Computed values

When tetragonal yttrium niobium silicide YNbSi (space group P4/nmm, #129) is calculated with PBEsol (remark: the magnetic order is undecided), the magnetic moment is 0.5 μB/formula unit.
We ran r2SCAN on cubic potassium gallium aluminum fluoride KGa2AlF6 (space group Fm-3m, #225) and found that its total spin moment is 0.00 μB/formula unit.
When tetragonal intermetallic V4FePd5 (space group P4/m, #83) is calculated with r2SCAN, the magnetic moment is 0.00 μB/formula unit.
We ran OFR2 on cubic intermetallic CeAg2In (space group Fm-3m, #225) (remark: other calculations of this phase find no net moment) and found that its net magnetic moment is 1.02 μB/formula unit.
We ran PBE+U on monoclinic lanthanum cobalt oxide La4CoO7 (space group C2/m, #12) and found that its magnetic moment per formula unit is 0.00 μB.
We ran r2SCAN on tetragonal zinc beryllium tungsten nitride Zn2BeWN4 (space group I-4, #82) and found that its net moment m per formula unit is 0.00 μB.
When monoclinic Fe4SI6 (space group C2, #5) is calculated with r2SCAN+U+rVV10, the total magnetic moment is 0.00 μB per formula unit.
When V2W2O11 (space group R-3m) is calculated with r2SCAN+D4, the total spin moment per formula unit is 0.00 μB.
When FeIr7 (space group Fm-3m) is calculated with LDA (remark: not the ground state), the total magnetic moment per formula unit is 0.28 μB.
We ran r2SCAN on orthorhombic actinium hafnium oxide Ac2HfO5 (space group Pnma, #62) and found that its magnetic moment per formula unit is 0.00 μB.
When KBaFe4O8 (space group R3) is calculated with r2SCAN, the total magnetic moment per formula unit is 0.72 μB.
We ran r2SCAN on rhombohedral LiB2O3F (space group R3, #146) and found that its total magnetic moment is 0.00 μB per formula unit.
When tetragonal platinum actinium oxide Pt2AcO4 (space group I4_1/a, #88) is calculated with PBEsol, the net magnetic moment is 0.00 μB/formula unit.
We ran r2SCAN on B31 NiSi and found that its total magnetic moment is 0.00 μB per formula unit.
We ran r2SCAN on monoclinic Cu2Se3S (space group P2_1, #4) and found that its total spin moment is 0.00 μB per formula unit.
When Cu2ZnSiO4 (space group P-3m1) is calculated with LDA+U, the magnetic moment per formula unit is 0.00 μB.
When monoclinic titanium vanadium oxide TiVO4 (space group Pc, #7) is calculated with PBEsol, the total spin moment is 1.00 μB per formula unit.
When monoclinic vanadium oxide V6O13 (space group C2/m, #12) is calculated with optB86b-vdW (remark: in its own antiferromagnetic order), the total magnetic moment per formula unit is 0.00 μB.
When trigonal intermetallic HfTaV (space group P3m1, #156) is calculated with LDA, the total magnetic moment is 0.00 μB/formula unit.
We ran r2SCAN+rVV10 on rhombohedral Ge3As2Te6 (space group R-3m, #166) and found that its total magnetic moment is 0.00 μB per formula unit.
We ran vdW-DF2 on tetragonal intermetallic Sc2CrPt9 (space group P4/mmm, #123) (remark: another spin order may be lower) and found that its total magnetic moment per formula unit is 2.33 μB.
We ran r2SCAN on orthorhombic intermetallic GdPtAl (space group Pnma, #62) and found that its net magnetic moment is 0.00 μB per formula unit.
We ran r2SCAN+rVV10 on Mg4In4SnTe12 (space group C2) and found that its magnetic moment is 0.00 μB per formula unit.
We ran r2SCAN on tetragonal titanium gallium nitride Ti8Ga4N (space group P4/mmm, #123) and found that its net moment is 0.00 μB/formula unit.
When tetragonal potassium chromium iron phosphide KCrFeP2 (space group P4/nmm, #129) is calculated with r2SCAN, the net moment m per formula unit is 0.00 μB.
When orthorhombic FeAsO4 (space group C222_1, #20) is calculated with r2SCAN, the total magnetic moment per formula unit is 0.00 μB.
When tetragonal intermetallic MnAg3 (space group P4/mmm, #123) is calculated with r2SCAN, the total spin moment is 0.00 μB per formula unit.
When rhombohedral thorium tin antimonide ThSn4Sb5 (space group R-3m, #166) is calculated with r2SCAN, the total spin moment is 0.00 μB per formula unit.
When Sr2NiTeO6 (space group P4/mcc) is calculated with HSE06 (remark: not the ground state), the net magnetic moment is 2.0 μB per formula unit.
We ran r2SCAN on monoclinic calcium iron oxide CaFeO3 (space group P2_1/m, #11) and found that its net moment per formula unit is 0.00 μB.
We ran r2SCAN+rVV10 on triclinic calcium tin fluoride CaSn2F6 (space group P1, #1) and found that its magnetic moment is 0.00 μB/formula unit.
We ran PBEsol on tetragonal MnRaSbF (space group P4/nmm, #129) (remark: not the ground state) and found that its net magnetisation is 3.78 μB per formula unit.